We ran DFT-r2SCAN on O<sub>4</sub>PtRh (space group P2/m) and found that its ⟨V<sub>Bader</sub>⟩(Pt) is 12.1 Å^3, its ⟨V<sub>Bader</sub>⟩(Rh) is 10.9 Å^3 and its ⟨V<sub>Bader</sub>⟩(O) is 10.1 Å^3.
We ran r2SCAN+rVV10 on C6H7NO2S (space group Pc) and found that its ⟨V<sub>Bader</sub>⟩(C) is 11.2 Å^3, its ⟨V<sub>Bader</sub>⟩(H) is 5.3 Å^3, its ⟨V<sub>Bader</sub>⟩(O) is 17.3 Å^3, its ⟨V<sub>Bader</sub>⟩(N) is 16.8 Å^3 and its ⟨V<sub>Bader</sub>⟩(S) is 5.6 Å^3.
We ran DFT-r2SCAN on P<sub>2</sub>S<sub>6</sub>TlY (space group P2<sub>1</sub>) and found that its ⟨V<sub>Bader</sub>⟩(Tl) is 30.8 Å^3, its ⟨V<sub>Bader</sub>⟩(Y) is 14.8 Å^3, its ⟨V<sub>Bader</sub>⟩(P) is 10.7 Å^3 and its ⟨V<sub>Bader</sub>⟩(S) is 28.8 Å^3.
When F<sub>6</sub>FePu (space group P-1) is calculated with r2SCAN+U, the ⟨V<sub>Bader</sub>⟩(Fe) is 7.4 Å^3, the ⟨V<sub>Bader</sub>⟩(Pu) is 18.1 Å^3 and the ⟨V<sub>Bader</sub>⟩(F) is 14.3 Å^3.
When Pb<sub>6</sub>Se<sub>5</sub> (space group C2/m) is calculated with r2SCAN+rVV10, the ⟨V<sub>Bader</sub>⟩(Pb) is 29.0 Å^3 and the ⟨V<sub>Bader</sub>⟩(Se) is 31.0 Å^3.
We ran r2SCAN+rVV10 on C<sub>8</sub>H<sub>8</sub>N<sub>2</sub>O<sub>2</sub>S<sub>4</sub>Zn (space group P-1) and found that its ⟨V<sub>Bader</sub>⟩(N) is 9.3 Å^3, its ⟨V<sub>Bader</sub>⟩(H) is 6.4 Å^3, its ⟨V<sub>Bader</sub>⟩(Zn) is 13.0 Å^3, its ⟨V<sub>Bader</sub>⟩(C) is 9.9 Å^3, its ⟨V<sub>Bader</sub>⟩(O) is 15.8 Å^3 and its ⟨V<sub>Bader</sub>⟩(S) is 26.4 Å^3.
When orthorhombic Fe3B (space group Pnma) is calculated with DFT-r2SCAN, the ⟨V<sub>Bader</sub>⟩(Fe) is 10.3 Å^3 and the ⟨V<sub>Bader</sub>⟩(B) is 8.7 Å^3.
We ran r2SCAN+rVV10 on ordered Sr<sub>0.8</sub>Ca<sub>0.2</sub>Se (space group I4/mmm) and found that its ⟨V<sub>Bader</sub>⟩(Sr) is 19.2 Å^3, its ⟨V<sub>Bader</sub>⟩(Ca) is 14.8 Å^3 and its ⟨V<sub>Bader</sub>⟩(Se) is 40.7 Å^3.
We ran DFT-r2SCAN on Ba<sub>2</sub>N<sub>2</sub>PtRh (space group Pmmm) and found that its ⟨V<sub>Bader</sub>⟩(Ba) is 24.4 Å^3, its ⟨V<sub>Bader</sub>⟩(Pt) is 26.1 Å^3, its ⟨V<sub>Bader</sub>⟩(Rh) is 24.5 Å^3 and its ⟨V<sub>Bader</sub>⟩(N) is 12.7 Å^3.
We ran r2SCAN+rVV10 on Ag<sub>2</sub>Rb<sub>2</sub>S<sub>4</sub>Zr (space group C222) and found that its ⟨V<sub>Bader</sub>⟩(Rb) is 28.3 Å^3, its ⟨V<sub>Bader</sub>⟩(Ag) is 22.2 Å^3, its ⟨V<sub>Bader</sub>⟩(Zr) is 13.8 Å^3 and its ⟨V<sub>Bader</sub>⟩(S) is 31.9 Å^3.
We ran DFT-r2SCAN on Nb<sub>4</sub>O<sub>13</sub>Pb<sub>3</sub> (space group R3m) and found that its ⟨V<sub>Bader</sub>⟩(Pb) is 23.5 Å^3, its ⟨V<sub>Bader</sub>⟩(Nb) is 9.1 Å^3 and its ⟨V<sub>Bader</sub>⟩(O) is 14.4 Å^3.
When Br<sub>6</sub>RbTiV (space group C2/c) is calculated with r2SCAN+U+rVV10, the ⟨V<sub>Bader</sub>⟩(Rb) is 29.2 Å^3, the ⟨V<sub>Bader</sub>⟩(Ti) is 10.4 Å^3, the ⟨V<sub>Bader</sub>⟩(V) is 12.2 Å^3 and the ⟨V<sub>Bader</sub>⟩(Br) is 37.7 Å^3.